DFT (r2SCAN) predicts that Ba2CuGeSi2 in Fmmm has a plasma frequency of 1.17 eV, a rms Fermi velocity of 3.08 ×10⁵ m/s, a resistivity times mean free path of 117 ×10⁻¹⁶ Ω m², a lowest plasma frequency of 0.81 eV, a highest plasma frequency of 1.48 eV and a resistivity times mean free path along best axis of 82.3 ×10⁻¹⁶ Ω m².

DFT (r2SCAN) predicts that AlBaMgSn2 in I-4m2 (strained +0.75% in shear between [001] and [100]) (remark: without LO-TO splitting) has a top optical phonon of 245 cm⁻¹.

DFT-PBEsol predicts that scandium monoxide in P63/mmc has a net moment of 0.00 μB per atom.

DFT (r2SCAN) predicts that Y4SeS3 in Pm-3m has an electrons per atom (filled shells, Y 4d) of 2.2, an electrons per atom (filled shells, Se 4p) of 4.5, a band centre from the Fermi level (filled shells, Se 4p) of -5.54 eV, an electrons per atom (filled shells, S 3p) of 4.7 and a band centre from the Fermi level (filled shells, S 3p) of -5.54 eV.

r2SCAN+rVV10 predicts that the (0001) surface of Be2SbO3F in R3 has a surface energy of 0.51 J/m².

DFT (r2SCAN) predicts that Ga3InSn in P-1 has a shear modulus of 9.2 GPa, a Young's modulus of 25.7 GPa, a Poisson ratio of 0.40, a density of 6.64 g/cm³, a hydrostatic bulk modulus of 33.2 GPa and a universal anisotropy index of 28.

DFT-PBEsol gives ruthenium diboride in Pmmn a lowest optical phonon at the zone centre (negative if imaginary) of 137.2 cm⁻¹.

r2SCAN+rVV10 gives glassy Se85Si15 (remark: a learned potential made the glass; this method failed its lab check; its conductivities tend to be low) a Allen-Feldman thermal conductivity at 300 K of 0.125 W/(m K) and a thermal diffusivity at 300 K of 0.102 mm²/s.

r2SCAN+rVV10 with HSE06 band edges gives As vacancy in In2AsP in P-4m2 (remark: further charges may be stable) a zero phonon line (hole capture at charge -1) of 0.54 eV, a relaxation energy (hole capture at charge -1) of 0.20 eV, a mean phonon energy (hole capture at charge -1) of 16 meV, a lower bound on the Huang Rhys factor (hole capture at charge -1) of 13.0, a classical barrier to nonradiative capture (hole capture at charge -1) of 0.14 eV and an emission peak if radiative (hole capture at charge -1) of 0.34 eV.

hybrid DFT (HSE06) gives BaPdZn3 in Pm-3m (at 4 GPa) a calculated band gap of 0.00 eV.

DFT (r2SCAN) predicts that a neutral Li interstitial in Si6Ge5Sn in Pm (24-atom cell) has a largest shift of a host atom of 0.086 Å.

HSE06 + SOC gives Ba2Cu2S3 in C2/m a undoped Seebeck coefficient with scattering by density of states (900 K) of -804 μV/K.

DFT (r2SCAN) predicts that calcium polonide in Fm-3m has a lattice thermal conductivity in its best direction at 300 K by the Boltzmann equation in r2SCAN of 8.05 W/(m K) and a rise in the lattice thermal conductivity in r2SCAN at 300 K with one isotope of each element of 0.21 %.

r2SCAN+U predicts that vanadyl molybdate in Cm (absolute temperature 600 K) has a frequency below which heat is carried in 100 nm grains (50%) of 91 cm-1 and a frequency below which heat is carried in 100 nm grains (90%) of 396 cm-1.

hybrid DFT (HSE06) gives a neutral missing N atom (next to 3 Y and 3 Zr) in N3Y2Zr2 in P-1 (35-atom cell, chemical potentials of the pure elements) (remark: doubtful: it includes the strain energy of another functional's geometry) a defect formation energy of 4.23 eV.

r2SCAN+rVV10 gives NbS2F2 in P-1 a nearest neighbours (S–S) of 2.02 Å and a nearest neighbours (Nb–F) of 2.11 Å.

DFT (r2SCAN) predicts that BaCa4Mg2 in Cmmm has a plasma frequency of 3.30 eV, a rms Fermi velocity of 4.00 ×10⁵ m/s, a resistivity times mean free path of 19.4 ×10⁻¹⁶ Ω m², a lowest plasma frequency of 3.20 eV, a highest plasma frequency of 3.43 eV and a resistivity times mean free path along best axis of 18.3 ×10⁻¹⁶ Ω m².

hybrid DFT (HSE06) predicts that La4RuAu3 in Pmm2 has a volume of 26.8 Å³ per atom.

DFT (r2SCAN) predicts that Ge6Sr7 in Pnma has a net moment of 0.05 μB per atom.

EAM (force field) predicts that Al2PdPt8 in C2/m has a volume of 15.0 Å³ per atom.

DFT (r2SCAN) predicts that EuLiLuSe3 in C2/m has a field gradient Vzz (Li) of -0.11 ×10²¹ V/m², a field gradient's asymmetry (Li) of 0.56, a quadrupole coupling size (Li) of 0.103 MHz, a highest NQR line (Li) of 0.054 MHz, a field gradient Vzz (Eu) of 5.86 ×10²¹ V/m² and a field gradient's asymmetry (Eu) of 0.11.

PBEsol+DMFT predicts that AuFeGa2Rh4 in P4/mmm has a largest lasting moment of a d shell in the paramagnet of 2.997 μB and a largest instantaneous moment of a d shell of 3.130 μB.

r2SCAN+rVV10 gives Fm-3m Rh(111) on I-42d CuBSe2(103) (remark: this method failed a lab check: work of separation) a work of separation of 2.07 J/m².

r2SCAN+U gives Mg14CoVO16 in P4/mmm (at 300 K) a cubic forces at classical thermal displacements percent of harmonic of 13 and a four phonon percent of heat carrying phonons scattering of 5.

DFT (r2SCAN) predicts that BaSn4 in Cmcm has an absorption of a small sphere in water (400 to 700 nm) of 13 μm²/μm³ and an absorption of a small sphere in water (700 to 1350 nm) of 3.1 μm²/μm³.

DFT (r2SCAN) predicts that O12W4Zr (301) in I4/mmm (top layer O, then a half-occupied layer of W and 2 O) has an outer atoms move out from slab middle (O) of 0.64 Å.

r2SCAN+rVV10 gives a nickel diantimonide (010)/chromium tetraboride (101) stack a work of separation of 1.66 J/m², a shortest distance across of 2.12 Å and a contact potential of -0.62 eV.

DFT (r2SCAN) predicts that ordered AlAs0.8Sb0.2 in I-4m2 has a lowest optical phonon at the zone centre (negative if imaginary) of 64.63 cm⁻¹.

r2SCAN+U gives Cu2La2O6Sr in I4/mmm an energy of formation of -2.59 eV per atom.

GFN1-xTB (tight binding) gives gallium arsenide in P42/mnm (under biaxial strain of +3.6% in the (001) plane, other dimensions fixed) a lowest optical phonon at the zone centre (negative if imaginary) of 34.72 cm⁻¹.

DFT-PBEsol gives Fe3Li2NaO6 in C2/m (remark: doubtful: the cell and its end members may not have kept one structure) an energy of mixing from NaFeO2 and LiFeO2 in the R-3m structure of 24.03 meV/atom.

DFT (r2SCAN) gives La2Pd3CuSb4 in P-4m2 a plasma frequency of 3.44 eV, a rms Fermi velocity of 5.35 ×10⁵ m/s, a resistivity times mean free path of 24.1 ×10⁻¹⁶ Ω m², a lowest plasma frequency of 3.01 eV, a highest plasma frequency of 3.63 eV and a resistivity times mean free path along best axis of 21.8 ×10⁻¹⁶ Ω m².